Calculated properties

monoclinic Ce₂UNpN₆ (space group #14) was studied in r²SCAN, where its cell volume equals 293.8 Å³ and its number of formula units Z equals 2.

tetragonal BaEuSi₄ (space group #119) was studied in r²SCAN, where its cell volume (12 atoms) equals 279.8 Å³.

Within r²SCAN+rVV10, orthorhombic Rb₄ZnTe₅ (space group #72) is found to have a cell volume (40 atoms) of 1669 Å³ and a volume per atom of 41.73 Å³.

Within r²SCAN+rVV10, Ba2TeSe (space group P4/mmm) is found to have a cell volume of 159.2 Å³ and a number of formula units Z of 1.